DFT results

| compound | space group | functional | μ0M [T] | P(EF) [%] |
|---|---|---|---|---|
| RhPd₁₂Ag₃ intermetallic | P4/mmm | r2SCAN | 0.24 | -47 |